HSE06 with r2SCAN's spin-orbit shift run on Mo0.25W0.75S2 on HfSSe finished: theoretical Eg(HfSSe) = 1.41 eV, theoretical Eg(Mo₀.₂₅W₀.₇₅S₂) = 2.05 eV
HSE06 with r2SCAN's spin-orbit shift run on InSe/ZrSe₂ bilayer finished: theoretical Eg(ZrSe₂) = 1.075 eV, theoretical Eg(InSe) = 2.388 eV
HSE06 with r2SCAN's spin-orbit shift run on SnSe₂/ZrNCl bilayer finished: theoretical Eg(ZrNCl) = 2.88 eV, theoretical Eg(SnSe₂) = 1.45 eV
HSE06 with r2SCAN's spin-orbit shift run on MoTeSe/SnS₂ bilayer finished: theoretical Eg(SnS₂) = 2.457 eV, theoretical Eg(MoTeSe) = 1.592 eV
HSE06 with r2SCAN's spin-orbit shift run on InOCl/PtTe₂ bilayer finished: theoretical Eg(PtTe₂) = 0.646 eV, theoretical Eg(InOCl) = 4.25 eV
HSE06 with r2SCAN's spin-orbit shift run on WTeSe/PtTe₂ bilayer finished: theoretical Eg(PtTe₂) = 0.646 eV, theoretical Eg(WTeSe) = 1.493 eV
HSE06 with r2SCAN's spin-orbit shift run on MgI2 on MoSSe finished: theoretical Eg(MoSSe) = 1.94 eV, theoretical Eg(MgI₂) = 4.25 eV
HSE06 with r2SCAN's spin-orbit shift run on PbO on SnSe finished: theoretical Eg(SnSe) = 1.51 eV, theoretical Eg(PbO) = 3.56 eV
HSE06 with r2SCAN's spin-orbit shift run on SnO/WSSe bilayer finished: theoretical Eg(WSSe) = 1.90 eV, theoretical Eg(SnO) = 3.96 eV
HSE06 with r2SCAN's spin-orbit shift run on WSeTe/PdSe₂ bilayer finished: theoretical Eg(PdSe₂) = 2.252 eV, theoretical Eg(WSeTe) = 1.493 eV
HSE06 with r2SCAN's spin-orbit shift run on BiITe/SnSe₂ bilayer finished: theoretical Eg(SnSe₂) = 1.45 eV
HSE06 with r2SCAN's spin-orbit shift run on PtSSe/arsenene bilayer finished: theoretical Eg(arsenene) = 2.12 eV, theoretical Eg(PtSSe) = 2.11 eV
HSE06 with r2SCAN's spin-orbit shift run on Sb₂Te₃/In2Se3-down bilayer finished: theoretical Eg(In₂Se₃-down) = 1.50 eV, theoretical Eg(Sb₂Te₃) = 0.718 eV